MgHfN₂ in #141
functional: r2SCAN
volume of the unit cell (16 atoms): 177.9 Å³

Y2ScInO in P4/mmm
functional: r2SCAN+rVV10
volume of the unit cell: 101.0 Å³
number of atoms in the cell: 5

Mg₃Si₂ in #127
functional: r2SCAN
volume of the unit cell: 190.2 Å³
number of atoms in the cell: 10

MgHg₄Se₃Te₂ in #160
functional: AM05
volume of the unit cell (hexagonal axes): 941.7 Å³
number of formula units Z: 3